First-principles data

BaSrCa2Cl8 (space group P2/m); r2SCAN+rVV10; energy above hull: 77 meV/atom; cohesive energy: 4.41 eV/atom; density: 2.66 g/cm³
LiAgThSe3 (space group Cmcm); r2SCAN+rVV10; energy above hull: 88 meV/atom; cohesive energy: 4.52 eV/atom; density: 6.44 g/cm³; formation energy with spin-orbit coupling: -1.316 eV/atom
Hf2Pd2AlBi intermetallic (space group I-42d, #122); r²SCAN; energy above hull: 16 meV/atom; cohesive energy: 5.09 eV/atom; density: 10.66 g/cm³; formation energy with spin-orbit coupling: -0.604 eV/atom
CoMn(PO4)2 (space group P21/m); r2SCAN+U; energy above hull: 33 meV/atom; density: 3.77 g/cm³
nickel iron tantalum oxide (Ni2FeTaO6) (space group R3, #146); r2SCAN+U; energy above hull: 32 meV/atom; density: 7.14 g/cm³; formation energy with spin-orbit coupling: -2.030 eV/atom
Ca3Al2N4 (space group Pnna); r²SCAN; energy above hull: 9 meV/atom; cohesive energy: 4.95 eV/atom; density: 3.09 g/cm³; vs expt.: Ca3Al2N4 (monoclinic, second polymorph): density 3.166 g/cm³ (single crystal, calculated from X-ray cell)
zirconium tin selenide (ZrSnSe4) (space group Cmc2_1, #36); r2SCAN+rVV10; energy above hull: 49 meV/atom; cohesive energy: 4.33 eV/atom; density: 5.48 g/cm³; formation energy with spin-orbit coupling: -0.954 eV/atom
lithium thallium tantalum sulfide (Li2TlTaS4) (space group I-42m, #121); r²SCAN; energy above hull: 34 meV/atom; cohesive energy: 4.29 eV/atom; density: 4.58 g/cm³; formation energy with spin-orbit coupling: -1.143 eV/atom
thallium praseodymium neodymium sulfide (Tl2PrNdS4) (space group P2/m, #10); r2SCAN+rVV10 (remark: 4f levels left out); energy above hull: 0.0 meV/atom; density: 6.12 g/cm³; formation energy with spin-orbit coupling: -1.638 eV/atom
WBiSbO6 (space group C2, #5); r²SCAN; energy above hull: 13 meV/atom; cohesive energy: 5.14 eV/atom; density: 7.97 g/cm³; formation energy with spin-orbit coupling: -1.762 eV/atom
gallium aluminum oxide (GaAlO3) (space group R32, #155); r²SCAN; energy above hull: 20 meV/atom; cohesive energy: 5.67 eV/atom; density: 5.30 g/cm³
UTl3Sb3S8 (space group R-3m, #166); r2SCAN+rVV10; energy above hull: 52 meV/atom; cohesive energy: 3.71 eV/atom; density: 6.00 g/cm³; formation energy with spin-orbit coupling: -0.607 eV/atom